Computed values

Formula	Symmetry	Case	Functional	Remark	Result
Mg3Al8	C2/m, no. 12	-	r2SCAN	-	real part of the dielectric function at 633 nm -44; imaginary part of the relative permittivity at 633 nm 33
NASICON-type silver titanium phosphate	-	-	GW (G0W0@r²SCAN)	-	calculated band gap 4.53 eV
rhombohedral FeF3	R-3c	-	r²SCAN+rVV10	-	G-modulus 40 GPa; elastic modulus 85 GPa
RbTl2RuF6	Pmmn, no. 59	-	r2SCAN	-	volume per atom 20.0 Å3/atom
zinc-blende indium(III) nitride	-	zinc replacing indium	r²SCAN with HSE06 band edges	-	number of unpaired electrons per defect of charge 0 1; number of unpaired electrons per defect of charge -1 0.00
SrVO2(PO4)	P21/c	(010) surface, ending in O over Sr, O and O	r2SCAN	-	filled surface-state position with respect to the VB maximum 0.45 eV; mean in-plane tensile surface stress 0.4 N/m
CaIn	Pm-3m, no. 221	-	r²SCAN+rVV10	-	ΔHf -0.58 eV atom⁻¹
YCo2Al10	Cmcm, no. 63	-	r2SCAN	-	elastic constant C11 220 GPa; elastic constant C12 68.2 GPa; elastic constant C13 71.6 GPa; elastic constant C22 228 GPa; elastic constant C23 59.2 GPa; elastic constant C33 205 GPa
Ti3Ga	I4/mmm	-	r2SCAN	-	reflectivity (450 nm) 56 %; reflectivity (550 nm) 58 %; reflectivity (633 nm) 55 %; reflectivity (650 nm) 55 %
Ba2Y(CO3)2F3	Pbcn, no. 60	oxygen on the fluorine site, position 8d, fractional coordinates 0.09, 0.15, 0.58, growth limit with the lowest E_form for this defect	r²SCAN with HSE06 band edges	-	midgap formation energy 0.26 eV
Tb3ThN4	Cmmm, no. 65	-	Meep, on r²SCAN	-	extinction ratio of the wire grid at 365 nm 10.3 dB; optical transmission through the wire-grid polarizer (WGP) at 365 nm 76 %
Ce3CuGeS7	P63	-	r2SCAN	-	n-type DOS effective mass 9.3 m_0; conduction band effective density of states Nc at 300 K 7.1e+20 per cm³; gap to the next-higher conduction band in the same spin channel 0.00 eV; energy separation to the opposite-spin conduction band minimum 0.30 eV; hole density-of-states effective mass 20 m_0; effective DOS Nv (T = 300 K) 2.2e+21 per cm³
Mg2Pb3S3Se2	Imm2	at 6 GPa	HSE06	-	calculated minimum direct energy gap 1.002 eV
Co2Al3RuCu2	I4mm, no. 107	-	PET-OMat-S (machine-learned potential)	doubtful: it relaxed to a cell whose proportions differ from the given one's by over 8%	bulk modulus B0 156 GPa
lithium chromate(V)	P212121, no. 19	-	r²SCAN+U	-	main component Vzz of the EFG tensor at Cr 9.28 ×10²¹ V/m²; η of the EFG at Cr 0.53; magnitude of CQ(Cr) 33.7 MHz; highest-frequency Cr NQR line 17.6 MHz
NaAgGa2O4	P-3m1, no. 164	-	r²SCANh	-	electronic part of the relative permittivity (εel) 4.18; lowest Γ-point optical vibrational wavenumber 61 1/cm; maximum phonon frequency ω_max at Γ (with NAC) 708 1/cm